DFT results

r²SCAN+rVV10 with HSE06 band edges gives an orthorhombic Sr3GeO(010)/monoclinic LuNbO4(010) heterostructure a valence band offset (Sr3GeO relative to LuNbO4) of 4.79 eV and a conduction band offset (Sr3GeO relative to LuNbO4) of 0.247 eV.

DFT (r2SCAN) predicts that YbPdGe2 in #71 has an interband ε2 at 0.5 eV of 76, an interband ε2 at 0.75 eV of 56, an interband ε2 at 1 eV of 31, an interband ε2 at 1.25 eV of 27, an interband ε2 at 1.5 eV of 25 and an interband ε2 at 2 eV of 17.

DFT (r2SCAN) predicts that CaPbF6 in #225 (at 2 GPa) has a static dielectric constant ε0 of 5.

DFT (r2SCAN) gives La2NiAl in #160 a real part of the dielectric function at 633 nm of -2.3 and an imaginary part of the dielectric function at 633 nm of 24.

r²SCAN + SOC gives conduction-band electrons in Y2Cu2O2TeSe in #99 a Seebeck coefficient at 900 K and a carrier concentration of 1e+18 cm⁻³ of -602 μV K⁻¹, a Seebeck coefficient at 900 K and a carrier concentration of 1e+19 cm⁻³ of -408 μV K⁻¹, a Seebeck coefficient at 900 K and a carrier concentration of 1e+20 cm⁻³ of -248 μV K⁻¹ and a Seebeck coefficient at 900 K and a carrier concentration of 1e+21 cm⁻³ of -155 μV K⁻¹.

r²SCAN + SOC predicts that HgP2 in #194 (remark: The undoped crystal's own electrons and holes change the coefficient by 10 μV/K or more up to 10¹⁹ per cm³ at 600 K and up to 10²⁰ at 900 K, and the second set's often at heavier doping and lower temperature too. Those values, of which some even have their sign reversed, hang on the gap, and on giving electrons and holes the same relaxation time. r2SCAN usually makes a gap too narrow. HSE06 gives these bands a gap of 0.27 eV) has an undoped a-axis Seebeck coefficient at room temperature of -278 μV K⁻¹, an undoped a-axis Seebeck coefficient at 600 K of -188 μV K⁻¹, an undoped a-axis Seebeck coefficient at 900 K of -136 μV K⁻¹, an intrinsic c-axis thermopower at room temperature of 148 μV K⁻¹, an intrinsic c-axis thermopower at 600 K of 30 μV K⁻¹ and an intrinsic c-axis thermopower at 900 K of 28 μV K⁻¹.

DFT (r2SCAN) predicts that ordered YSe0.2S0.8 in #12 has an electric field gradient Vzz at Se of 1.32 ×10²¹ V/m² and an EFG asymmetry parameter η at the Se site of 0.04.

r²SCAN with HSE06 band edges predicts that a Co atom occupying an In lattice site (Co_{In}) in wolframite-type InVO4 in #13 (remark: further charges may be stable) has a (+3/+2) thermodynamic transition level below the conduction band edge of 2.34 eV, a (+2/+1) thermodynamic transition level above the valence band edge of 0.80 eV, a (+2/+1) thermodynamic transition level below the conduction band edge of 2.24 eV, a (+1/0) thermodynamic transition level above the valence band edge of 1.08 eV and a (+1/0) thermodynamic transition level below the conduction band edge of 1.96 eV.